Calculations on Ag2MoI4O14 (C2/c) with HSEsol yield a lattice parameter a of 12.348 Å, a unit-cell edge length b of 5.645 Å, a c-axis length of 17.369 Å and a crystallographic angle β of 99.30 deg.